rhombohedral K4InNp3S8 (R-3m, #166) was studied in r²SCAN+rVV10, where its calculated band gap equals 0.00 eV.
rhombohedral BiAlO3 (R-3, #148) was studied in B1WC, where its calculated band gap equals 4.16 eV.
Within HSE, rhombohedral CdAlSbTe (R3m, #160) is found to have a calculated band gap of 0.00 eV.
tetragonal CaVNiP2 (I-4m2, #119) was studied in r²SCAN, where its calculated band gap equals 0.00 eV.
tetragonal HfCuGa5 (P4/mmm, #123) was studied in DFT-LDA, where its calculated band gap equals 0.00 eV.
monoclinic AcNF (C2/m, #12) was studied in HSE, where its calculated band gap equals 1.56 eV.
VW (Cmmm) (on the lattice of TaW) was studied in HSE, where its calculated band gap equals 0.00 eV.
monoclinic PdGeSe3 (C2/m, #12) was studied in HSE, where its calculated band gap equals 1.64 eV.
Within HSE, monoclinic Ta8ZrNb3 (C2/m, #12) is found to have a calculated band gap of 0.00 eV.
In the lab, InGaP2 (R3m) shows a band gap of 1.85 eV (CuPt-ordered, 298 K, ordered alloy, smallest gap observed). CuPt-ordered InGaP2 (R3m) was studied in HSE, where its calculated band gap equals 1.54 eV.
Within HSE, tetragonal Ag2HgSiTe4 (I-42m, #121) is found to have a calculated band gap of 0.68 eV.
rhombohedral Rb3YBr6 (R-3, #148) (in the unit cell of Rb3ScBr6) was studied in DSH, where its calculated band gap equals 7.59 eV.